trigonal CCa2F2N2 in #164 by GGA-PBEsol => volume of the unit cell 97.93 Å³, number of atoms in the cell 7, volume per atom 13.99 Å³
monoclinic Ag2CdSeSiTe3 in #8 by HISS => unit-cell volume (16 atoms) 477.3 Å³
DyFePt4 in P-6m2 by GGA-PBEsol => cell volume 103.3 Å³, number of atoms in the cell 6
Ba4AuAg2 in C2/m by PET-OMAD-S (machine-learned potential) => volume of the conventional unit cell 546.1 Å³, number of atoms in the cell 14
monoclinic BiCdIS2 in #12 by r²SCAN => cell volume V 550.3 Å³, number of atoms in the cell 20
cubic MgNaSb in #216 by MACE-MPA-0 (machine-learned potential) => cell volume 334.1 Å³, number of atoms in the cell 12
trigonal C4Ge2Sn3Ta3 in #156 by DFT-LDA => conventional cell volume (12 atoms) 210.5 Å³
orthorhombic Ge12Ti5V in #22 by r²SCAN => volume of the unit cell (Z = 4) 1121 Å³